Simulation summary

formula; symmetry; theory; result
Ti₄NbMoNi₂; P4/mmm, No. 123; DFT-PBEsol; "conventional cell volume 116.4 Å³; number of atoms in the cell 8"
Sr₂TiCrO₆; P1, No. 1; PBE+U; "cell volume 119.8 Å³; number of atoms in the cell 10"
ZnAl₂SnN₄; I4̄, No. 82; DFT (LDA); "volume of the conventional unit cell 183.2 Å³; number of atoms in the cell 16"
ordered PbZr₀.₅Ti₀.₅O₃; P4mm, No. 99; r2SCAN+U; "unit cell volume 137.9 Å³; number of atoms in the cell 10"
AcCuOTe; P4/nmm, No. 129; HISS; "unit cell volume (8 atoms) 175.4 Å³; volume per atom 21.93 Å³"
TaNb₂W₄Cr; C2/m, No. 12; PET-OMat-S (machine-learned potential); "volume of the unit cell 261.6 Å³; number of atoms in the cell 16; volume per atom 16.35 Å³"
CeRh₄In₃; Cmmm, No. 65; DFT-PBE; "conventional cell volume 288.0 Å³; number of formula units Z 2"
KCaSbI₆; P312, No. 149; DFT-r2SCAN; volume of the conventional unit cell (Z = 1) 414.9 Å³
Ca₇RhN₆; Ibam, No. 72; DFT-r2SCAN; "cell volume 897.7 Å³; number of formula units Z 4"
CaPtAl₃; I4mm, No. 107; TPSS; volume of the conventional unit cell (Z = 2) 196.3 Å³
CuAlSe₂; P4₂/m, No. 84; PET-OMat-S (machine-learned potential); cell volume (Z = 2) 220.3 Å³
güggenite (MgCu₂O₃); -; DFT-PBEsol; "cell volume 119.6 Å³; number of formula units Z 2"
K₃In₂Br₅; I4/mmm, No. 139; r2SCAN+SOC; "cell volume (20 atoms) 723.1 Å³; volume per atom 36.16 Å³"
Ga₄NAs₂Sb; I4̄2m, No. 121; DFT-r2SCAN; cell volume (16 atoms) 326.6 Å³
AgCuPO4; Pbca; r2SCAN+U; unit cell volume (56 atoms) 675.9 Å³
Sb₂Te₃; C2/m, No. 12; rev-vdW-DF2; unit cell volume (20 atoms) 660.2 Å³